Computed values

We ran r2SCAN meta-GGA on Ba3V4O13 in C2/c and found that its energy of formation is -2.96 eV per atom. We ran r2SCAN with HSE06 band edges on barium-site potassium (K_Ba) in high-temperature BaGeO3 and found that its emission width at 300 K (electron capture at charge 0) is 0.69 eV. When Au2AsTe in Cm is calculated with r2SCAN+rVV10, the shear modulus is 16.1 GPa, the Young's modulus is 43.1 GPa, the Poisson ratio is 0.34, the density is 10.5 g/cm³, the hydrostatic bulk modulus is 36.7 GPa and the universal anisotropy index is 6.1. When Sc2In3AlN6 in Cmmm, no. 65 is calculated with DFT-LDA, the hole mass (harmonic mean over directions) is 0.525 m_e. We ran r2SCAN meta-GGA on the 99Ru Mössbauer parameters of NaAcRuH6 in P3m1, no. 156 and found that its isomer shift against Ru metal (Ru) is -0.22 mm/s, its quadrupole coupling (Ru) is -0.15 mm/s, its field gradient Vzz (Ru) is -1.95 ×10²¹ V/m² and its field gradient's asymmetry (Ru) is 0.00. We ran vdW-DF2 on Nb3CrAl2C2 in P3m1, no. 156 and found that its calculated band gap is 0.00 eV. We ran r2SCAN+rVV10 on Ba6AuAs2N in P21/c, no. 14 and found that its resistivity times mean free path along worst axis is 495 ×10⁻¹⁶ Ω m². When NaH4F5 in I41/a, no. 88 is calculated with r2SCAN meta-GGA, the electron density of states mass is 0.62 m_e, the effective density of conduction states at 300 K is 1.2e+19 per cm³, the distance to the next conduction band is 3.90 eV, the hole mass is 11 m_e, the hole density of states mass is 27 m_e and the effective density of valence states at 300 K is 3.4e+21 per cm³. We ran r2SCAN+rVV10 on CO2 in P42/mnm, no. 136 and found that its mean on site force constant (C) is 1136 N/m and its mean on site force constant (O) is 579 N/m. When Bi3CuS5 in C2/m is calculated with r2SCAN + SOC (remark: The undoped crystal's own electrons and holes change the coefficient by 10 μV/K or more up to 10¹⁹ per cm³ at 300 K, up to 10²⁰ at 600 K and up to 10²⁰ at 900 K, and the second set's often at heavier doping and lower temperature too. Those values, of which some even have their sign reversed, hang on the gap, and on giving electrons and holes the same relaxation time. r2SCAN usually makes a gap too narrow. HSE06 gives these bands a gap of 0.38 eV), the undoped Seebeck coefficient (300 K) is -47 μV/K, the undoped Seebeck coefficient (600 K) is -10 μV/K and the undoped Seebeck coefficient (900 K) is -3 μV/K. When TiVFeRu in P4mm is calculated with r2SCAN meta-GGA, the permittivity at 633 nm (ε1) is 10 and the permittivity at 633 nm (ε2) is 29. We ran HSE06 hybrid DFT on Ba2ZnSe3 in Pnma and found that its calculated least direct gap is 2.62 eV. When FrNb(AsO4)2 in C2/m, no. 12 is calculated with r2SCAN meta-GGA, the mean Bader charge (Fr) is 0.94 e, the mean Bader charge (Nb) is 2.99 e, the mean Bader charge (As) is 2.86 e and the mean Bader charge (O) is -1.21 e. When electrons as charge carriers in SrSnF4 in P4/nmm, no. 129 is calculated with r2SCAN + SOC, the highest power factor over relaxation time (300 K) is 13 ×10¹⁰ W/(m K² s), the highest power factor over relaxation time (600 K) is 25 ×10¹⁰ W/(m K² s) and the highest power factor over relaxation time (900 K) is 37 ×10¹⁰ W/(m K² s). When oxygen-site nitrogen (N_O) in β-Ga2O3 in C2/m, no. 12 is calculated with HSE06 hybrid DFT, the transition level above valence band (+4/+2) is 0.97 eV, the transition level below conduction band (+4/+2) is 3.21 eV, the transition level above valence band (+2/+1) is 1.22 eV, the transition level below conduction band (+2/+1) is 2.96 eV, the transition level above valence band (+1/0) is 1.61 eV and the transition level below conduction band (+1/0) is 2.58 eV. We ran Boltzmann equation in the hybrid HSE06 on LiGd2RuO6 in P21/c, no. 14 (remark: without scattering by spins) and found that its ratio of the lattice thermal conductivity in HSE06 at 300 K in the best direction to that in the worst is 1.05, its lattice thermal conductivity in HSE06 at 300 K in the worst direction is 2.80 W/(m K) and its mean lattice thermal conductivity at 300 K by the Boltzmann equation in HSE06 is 2.87 W/(m K). When Cs2KBO3 in C2, no. 5 is calculated with r2SCAN meta-GGA, the quadrupole coupling size (B) is 2.51 MHz and the highest NQR line (B) is 1.25 MHz. When Cu3(SeO3)2I2 in C2/m, no. 12 is calculated with r2SCAN+rVV10, the energy above hull is 13 meV/atom, the cohesive energy is 3.57 eV/atom, the density is 4.81 g/cm³ and the formation energy with spin-orbit coupling is -0.663 eV/atom. When the (0 1 0) facet of BaRh2Si9 in C2/c, no. 15 (half a layer of Si termination above Ba, from the bulk band edges) is calculated with r2SCAN meta-GGA, the surface ionization energy is 4.48 eV. We ran r2SCAN+rVV10 on C9H10N6O9Zn in P-1, no. 2 and found that its energy above hull is 418 meV/atom, its cohesive energy is 4.62 eV/atom and its density is 1.99 g/cm³. When CuI in F-43m is calculated with dielectric-dependent hybrid r2SCAN, the calculated band gap with spin-orbit coupling is 2.96 eV. In the lab, CuI (sphalerite, F-43m) shows a band gap of 2.95 eV (298 K, direct). When Ba2Al3Si2 in C2/m, no. 12 is calculated with r2SCAN meta-GGA, the mean Bader basin volume (Ba) is 29.1 Å³, the mean Bader basin volume (Al) is 18.9 Å³ and the mean Bader basin volume (Si) is 36.0 Å³. When CaInBi in Cmcm is calculated with r2SCAN+rVV10, the states at the Fermi level per eV per atom of its element (Ca 3d) is 0.038, the states at the Fermi level per eV per atom of its element (In 5s) is 0.042, the states at the Fermi level per eV per atom of its element (In 5p) is 0.046, the states at the Fermi level per eV per atom of its element (Bi 6s) is 0.003 and the states at the Fermi level per eV per atom of its element (Bi 6p) is 0.031. When Hg2Zn2S3Se in Cm, no. 8 is calculated with r2SCAN meta-GGA, the lattice constant a is 14.96 Å, the lattice constant b is 4.021 Å and the lattice constant c is 7.029 Å. We ran r2SCAN+rVV10 with HSE06 band edges on a tellurium vacancy (V_Te) in Sn2As2Te5 in P-3m1, no. 164 (site 2d at 1/3 2/3 0.42, in the growth that favours it most) (remark: further charges may be stable) and found that its formation energy with Fermi level at valence band top (charge +2) is 1.02 eV, its formation energy with Fermi level at valence band top (charge +1) is 1.21 eV and its formation energy with Fermi level at valence band top (charge 0) is 1.18 eV. We ran r2SCAN+rVV10 on Rh2Sn3S3 in R-3, no. 148 and found that its density is 6.62 g/cm³, its energy above competing phases is -48 meV/atom and its cohesive energy is 4.56 eV/atom. When CaPtInGa in C2/m, no. 12 is calculated with r2SCAN meta-GGA, the mean Bader basin volume (Ca) is 13.8 Å³, the mean Bader basin volume (Pt) is 26.9 Å³, the mean Bader basin volume (In) is 24.2 Å³ and the mean Bader basin volume (Ga) is 18.7 Å³. When HfCo5 in Cmmm is calculated with r2SCAN meta-GGA, the site moments (Hf) is -0.28 μB. When CaRhB4 in Cmmm, no. 65 is calculated with r2SCAN meta-GGA, the elastic constant (C44) is 162 GPa, the elastic constant (C55) is 152 GPa and the elastic constant (C66) is 185 GPa. We ran DFT (PBEsol) on B3PAsSb in Cm, no. 8 and found that its hole mass (harmonic mean over directions) is 0.252 m_e, its shear modulus (Hill average) is 118.9 GPa, its Young's modulus (Hill average) is 275.9 GPa, its Poisson's ratio (Hill average) is 0.161 and its Vickers hardness (empirical estimate) is 17.95 GPa. We ran r2SCAN+U on RbVF4·2H2O in C2/c, no. 15 and found that its rms displacement at 298 K (F, a) is 0.139 Å, its rms displacement at 298 K (F, b) is 0.159 Å and its rms displacement at 298 K (F, c) is 0.161 Å. We ran r2SCAN meta-GGA on LaNi2AsN in Cmcm, no. 63 and found that its plasma energy is 3.2 eV, its root mean square Fermi speed is 0.28 ×10⁶ m/s, its states of both spins at Fermi level is 0.72 per eV per atom, its electron phonon coupling lambda is 0.33, its transport electron phonon coupling is 0.35 and its phonon energy below which half of the transport coupling lies is 20 meV.